Calculated properties

Task: estimate the r2SCAN result for Pd4Ag [R-3m].
Answer: shear modulus 50.8 GPa, Young's modulus 138 GPa, Poisson ratio 0.36, density 11.5 g/cm³, hydrostatic bulk modulus 165 GPa and universal anisotropy index 0.91

Task: estimate the r2SCAN result for orthorhombic ZrFeAl3 [Pnma].
Answer: shear modulus 66.4 GPa, Young's modulus 165 GPa, Poisson ratio 0.25, density 4.62 g/cm³, hydrostatic bulk modulus 108 GPa and universal anisotropy index 0.26

Task: estimate the r2SCAN result for monoclinic Y2RhSnSi [C2/m].
Answer: shear modulus 56.0 GPa, Young's modulus 140 GPa, Poisson ratio 0.25, density 6.52 g/cm³, hydrostatic bulk modulus 93.8 GPa and universal anisotropy index 0.13

Task: estimate the r2SCAN result for trigonal LaPdAuSn [P-3m1].
Answer: shear modulus 25.7 GPa, Young's modulus 70.2 GPa, Poisson ratio 0.37, density 10 g/cm³, hydrostatic bulk modulus 83.6 GPa and universal anisotropy index 0.80